Simulation summary

r2SCAN run on Ti3SiCN in P-3m1, trigonal finished: colour CIELAB (L*) = 78, colour CIELAB (a*) = 1, colour CIELAB (b*) = 4, colour CIELAB (C*) = 4
r2SCAN run on MgPd2Zn5 in Pbam finished: electrons per atom (filled shells, Pd 4d) = 9.6, band centre from the Fermi level (filled shells, Pd 4d) = -3.53 eV, electrons per atom (filled shells, Zn 3d) = 10, band centre from the Fermi level (filled shells, Zn 3d) = -7.78 eV
BEEF-vdW run on ZrAgGa in C2/m, monoclinic finished: volume = 19 Å³ per atom
r2SCAN run on Co2FeSi in Fm-3m, cubic finished: vibrational free energy (50 K) = 47 meV/atom, vibrational free energy (100 K) = 46 meV/atom, vibrational free energy (200 K) = 37 meV/atom, vibrational free energy (298 K) = 18 meV/atom, vibrational free energy (600 K) = -80 meV/atom, vibrational free energy (1000 K) = -268 meV/atom
r2SCAN run on LaNbSn3 in P63/mmc, hexagonal finished: resistivity times mean free path along worst axis = 43.8 ×10⁻¹⁶ Ω m²
r2SCAN run on PdPtCu14 in Amm2 finished: states at Fermi level with spin-orbit coupling = 0.31 per eV per atom
r2SCAN run on KNaOsO4 in I-4, tetragonal (remark: without LO-TO splitting) finished: top optical phonon = 900 cm⁻¹
HSE06 run on C16H24Cl4N2Pd in C2 finished: theoretical band gap = 3.5 eV
HSE06 run on SnHPO4 in P21/c, monoclinic, C-on-O substitution, 4e Wyckoff site, (x, y, z) = (0.49, 0.08, 0.77) finished: transition level above valence band (+2/0) = 0.54 eV, transition level below conduction band (+2/0) = 3.91 eV, transition level above valence band (0/-2) = 1.91 eV, transition level below conduction band (0/-2) = 2.54 eV
r2SCAN run on Np2C3 in I-43d, cubic finished: states at the Fermi level per eV per atom of its element (Np 6d) = 0.24, states at the Fermi level per eV per atom of its element (Np 5f) = 0.60, states at the Fermi level per eV per atom of its element (C 2p) = 0.12
r2SCAN run on Y3Zn11 in Immm, orthorhombic finished: mean Bader basin volume (Y) = 16.0 Å³, mean Bader basin volume (Zn) = 17.8 Å³
r2SCAN+rVV10 run on PbNpBr6 in C2/m, monoclinic finished: net moment = 0.4 μB per atom
r2SCAN run on Cu10AlCo in P-62m, hexagonal finished: density of states within about 0.4 eV of the Fermi level = 0.446 states/eV per atom, spin polarisation near the Fermi level = -36.33 %, largest spin moment on one atom = 1.950 μB
HSE06 run on a-Al–O (40 at.% Al and 60 at.% O), Mg interstitial defect, mean of the individual site values (remark: this method failed its lab check; a learned potential made the glass) finished: transition level above valence band (+2/+1) = 4.88 eV, transition level below conduction band (+2/+1) = 0.58 eV, transition level above valence band (+1/0) = 4.07 eV, transition level below conduction band (+1/0) = 1.39 eV, transition level above valence band (+2/0) = 4.48 eV, transition level below conduction band (+2/0) = 0.99 eV
r2SCAN+U run on Sr3MgO4 in Pnnm finished: energy of formation = -2.9 eV per atom
r2SCAN+SOC run on CoPdPt2 in R-3m, rhombohedral finished: orbital moments (spins along c, Co) = 0.102 μB
r2SCAN+rVV10 run on hexagonal WC (10-10) on top of rhombohedral PtCoO2 (0001) finished: work of separation = 6.38 J/m², shortest distance across = 1.98 Å, contact potential = 0.21 eV
r2SCAN+SOC run on MgHfN2 in R-3m, rhombohedral finished: undoped Seebeck coefficient (a, 900 K) = -476 μV/K, undoped Seebeck coefficient (c, 900 K) = -382 μV/K
r2SCAN+U+rVV10 run on Ra2MnCl6 in P21/c, at 300 K finished: frequency below which heat is carried (50%) = 22 cm-1, frequency below which heat is carried (90%) = 57 cm-1
HSE06 run on Yb2SnGe2 in P4/mbm, tetragonal, neutral vacant Sn site, 30-atom supercell, referenced to the pure elements (remark: doubtful: it includes the strain energy of another functional's geometry) finished: defect formation energy = 1.0 eV
TASK run on C20H18 in C2, monoclinic finished: theoretical smallest direct gap = 3.850 eV
r2SCAN with HSE06 band edges run on ErSi on Si(001), with segregated Pt (remark: this method failed its lab check; 4f levels left out) finished: electron barrier = 0.53 eV, hole barrier = 0.59 eV
r2SCAN run on Sc4AlC2S in P-6m2, hexagonal finished: field gradient Vzz (Al) = -6.17 ×10²¹ V/m², field gradient's asymmetry (Al) = 0.00, quadrupole coupling size (Al) = 21.9 MHz, highest NQR line (Al) = 6.56 MHz, field gradient Vzz (C) = 0.45 ×10²¹ V/m², field gradient's asymmetry (C) = 0.00
HSE06 run on Sr2MgBi2(110) surface in Cmc21, orthorhombic, 9.4-Å-thick slab finished: mean distance to the nearest neighbour = 3.037 Å, distance between the film's outermost nuclei = 8.742 Å, shortest distance between two atoms = 2.832 Å